First-principles data

Sc8C3NS3 [R-3m, #166] by DFT (r2SCAN) -> density of states at the Fermi level 0.22 per eV per atom
La2YNi2 [Cmmm, #65] by DFT (r2SCAN) -> density of states at the Fermi level 0.66 per eV per atom
V6Rh5Pd [Pm] by DFT (r2SCAN) -> density of states at the Fermi level 0.54 per eV per atom
Mo5Cr11 [Pm] by DFT (r2SCAN) -> density of states at the Fermi level 0.22 per eV per atom
Mg2Zn3Al2 [C2/m, #12] by DFT (r2SCAN) -> density of states at the Fermi level 0.30 per eV per atom
Ca2AgAl3 [P63/mmc, #194] by DFT (r2SCAN) -> density of states at the Fermi level 0.29 per eV per atom
CuNiF2 [R-3m] by r²SCAN+U+rVV10 -> density of states at the Fermi level 0.086 per eV per atom
Zr2MoPt [P4/mmm] by DFT (r2SCAN) -> density of states at the Fermi level 0.63 per eV per atom
CaAu4InGa2 [R-3m, #166] by DFT (r2SCAN) -> density of states at the Fermi level 0.36 per eV per atom
Sr3Ca2Pt2 [C2/m, #12] by DFT (r2SCAN) -> density of states at the Fermi level 0.32 per eV per atom
Zr3Pd2Zn4 [Cccm, #66] by DFT (r2SCAN) -> density of states at the Fermi level 0.49 per eV per atom
Pt4AuZn10 [R-3m, #166] by DFT (r2SCAN) -> density of states at the Fermi level 0.27 per eV per atom
Ca2Ru2Ga3 [C2/m] by DFT (r2SCAN) -> density of states at the Fermi level 0.50 per eV per atom
VRu3 [Pmm2, #25] by DFT (r2SCAN) -> density of states at the Fermi level 0.89 per eV per atom
SrScZrPt2 [I-4m2, #119] by DFT (r2SCAN) -> density of states at the Fermi level 0.91 per eV per atom
Ta2FeNi [Amm2, #38] by DFT (r2SCAN) -> density of states at the Fermi level 0.33 per eV per atom